Calculated properties

We ran PBE+U on orthorhombic Fe2MnB2O6 in Pnnm and found that its conventional cell volume (Z = 2) is 228.8 Å³ and its volume per atom is 10.40 Å³. We ran PET-MAD-S 1.6 (machine-learned potential) on tetragonal barium gold lead arsenide Ba2Au3Pb4As in P-4m2 and found that its conventional cell volume is 294.6 Å³, its number of atoms in the cell is 10 and its volume per atom is 29.46 Å³. We ran SevenNet-0 (machine-learned potential) on orthorhombic zinc cadmium sulfide Zn2CdS3 in Cmc21 and found that its unit-cell volume (24 atoms) is 529.1 Å³ and its volume per atom is 22.04 Å³. When hexagonal indium molybdenum sulfide InMoS2 in P-6m2 is calculated with r²SCAN+rVV10, the volume of the conventional unit cell (4 atoms) is 78.88 Å³. We ran r²SCAN on orthorhombic Sr-La-Zn compound SrLaZn4 in Pmmm and found that its cell volume V is 143.8 Å³, its number of atoms in the cell is 6 and its volume per atom is 23.97 Å³. We ran GGA-PBEsol on SrAg2Sn2 in Pmmn and found that its volume of the conventional unit cell is 247.4 Å³ and its number of atoms in the cell is 10. When C10H28Co2N2O18 in P-1 is calculated with r²SCAN+U+rVV10, the unit cell volume is 474.6 Å³ and the number of formula units Z is 1. When hexagonal Lu-Re-Ru compound Lu12Re3Ru4 in P-6 is calculated with r²SCAN, the unit-cell volume (19 atoms) is 412.5 Å³. When monoclinic strontium cobalt tungsten oxide Sr2CoWO6 in C2/m is calculated with r²SCAN+U, the unit-cell volume (20 atoms) is 250.0 Å³ and the volume per atom is 12.50 Å³. When hexagonal hafnium aluminum carbide Hf2Al3C4 in P63/mmc is calculated with DFT-LDA, the volume of the conventional unit cell (18 atoms) is 204.3 Å³. When orthorhombic MnGe3S4 in Pmmm is calculated with GGA-PBEsol (remark: not the ground state), the unit cell volume is 147.0 Å³, the number of atoms in the cell is 8 and the volume per atom is 18.37 Å³. We ran PBE+D3(BJ) on hexagonal ordered W0.5Mo0.5S2 in P-6m2 and found that its volume of the conventional unit cell is 104.0 Å³, its number of atoms in the cell is 6 and its volume per atom is 17.33 Å³. We ran PBE+D3(BJ) on CdI2-type HfS2 (remark: doubtful) and found that its volume of the unit cell is 64.53 Å³, its number of formula units Z is 1 and its volume per atom is 21.51 Å³. We ran r²SCAN on B6Sb in P-3m1 and found that its unit cell volume is 177.5 Å³ and its number of atoms in the cell is 14. When tetragonal In-Bi compound InBi in P4/nmm is calculated with GGA-PBE, the cell volume V is 127.7 Å³, the number of atoms in the cell is 4 and the volume per atom is 31.91 Å³. We ran r²SCAN-L on monoclinic sodium lanthanum bismuth selenide Na2LaBiSe4 in P2/m and found that its unit cell volume (8 atoms) is 219.9 Å³. We ran PET-OMAD-S (machine-learned potential) on tetragonal GeSb2Se4 in I-4m2 and found that its unit cell volume (14 atoms) is 353.8 Å³. When cubic Ca-Cu-Ga compound Ca2CuGa in Fm-3m is calculated with PBEsol+D3, the unit cell volume is 351.0 Å³ and the number of atoms in the cell is 16. We ran DFT-LDA on tetragonal IrOsThAsP in P4/nmm and found that its volume of the conventional unit cell (Z = 2) is 169.7 Å³. We ran r²SCAN on monoclinic Li-Sn compound LiSn in P2/m and found that its volume of the unit cell is 123.3 Å³ and its number of formula units Z is 3. We ran r²SCAN on VPd6Sn in P4/mmm and found that its conventional cell volume is 122.4 Å³ and its number of formula units Z is 1. When monoclinic Sr2SbAsH2 in Pm is calculated with rev-vdW-DF2, the unit-cell volume (6 atoms) is 145.9 Å³ and the volume per atom is 24.31 Å³. We ran r²SCAN on Mn2STe in I-42d (remark: not the ground state) and found that its unit-cell volume is 431.7 Å³ and its number of atoms in the cell is 16. When tetragonal Ba-Ca-Cu compound BaCaCu in P4/nmm is calculated with GGA-PBEsol, the unit-cell volume is 189.6 Å³, the number of formula units Z is 2 and the volume per atom is 31.60 Å³. We ran r²SCAN on hexagonal Zr-Ni compound ZrNi3 in P63/mmc and found that its unit cell volume is 205.0 Å³ and its number of formula units Z is 4. We ran r²SCAN on B2 TiCo in Pm-3m and found that its unit-cell volume is 26.68 Å³ and its number of atoms in the cell is 2. We ran GGA-PBEsol on rock-salt LaTe in Fm-3m and found that its cell volume V (Z = 4) is 260.9 Å³. We ran TM on orthorhombic Na2GeBr4 in Cmmm and found that its unit cell volume (14 atoms) is 391.3 Å³. When tetragonal cesium uranium oxide Cs2UO4 in I4/mmm is calculated with r²SCAN, the unit cell volume (Z = 2) is 290.2 Å³. When defect chalcopyrite CdGa2Se4 in I-4 is calculated with HSE, the cell volume V (14 atoms) is 369.0 Å³. We ran r²SCAN on rhombohedral yttrium cobalt oxide Y3CoO6 in R-3 and found that its volume of the conventional unit cell (hexagonal axes) is 777.6 Å³ and its number of formula units Z is 6. We ran r²SCAN on NpSiH in Cmcm and found that its volume of the conventional unit cell (Z = 4) is 185.3 Å³.